r2SCAN gives MnGe in P213 a vibrational entropy at 50 K of 5.6 J/(mol K), a vibrational entropy at 100 K of 21.0 J/(mol K), a vibrational entropy at 200 K of 47.8 J/(mol K), a vibrational entropy at 298 K of 66.0 J/(mol K), a vibrational entropy at 600 K of 99.8 J/(mol K) and a vibrational entropy at 1000 K of 125.0 J/(mol K).
r2SCAN gives CSc3Si in Cmcm a ΔE_hull of 51 meV atom⁻¹, a cohesive energy per atom of 5.60 eV atom⁻¹, a Fermi-level density of states of 0.44 per eV per atom, a bare linear specific-heat coefficient γ_b of 5.15 mJ/(mol K²) and a crystal density of 3.35 g/cm^3.
PBEsol+DMFT gives CHfNbSe in P-6m2 a linear specific heat coefficient γ of 3.376 mJ/(mol K²).
r2SCAN predicts that B2Li2S5 in Cmcm has a vibrational entropy at 50 K of 20.7 J/(mol K), a vibrational entropy at 100 K of 62.1 J/(mol K), a vibrational entropy at 200 K of 142.2 J/(mol K), a vibrational entropy at 298 K of 206.1 J/(mol K), a vibrational entropy at 600 K of 341.1 J/(mol K) and a vibrational entropy at 1000 K of 450.0 J/(mol K).